r2SCAN gives Al2Ni3Mg (P4/mmm, No. 123) an electron occupation of the 3d subshell per nickel atom of 9.0, an EF-referenced center of mass of the occupied Ni 3d partial DOS of -2.15 eV, an electron occupation of the 3p subshell per aluminum atom of 2.5 and an EF-referenced center of mass of the occupied Al 3p partial DOS of -4.35 eV.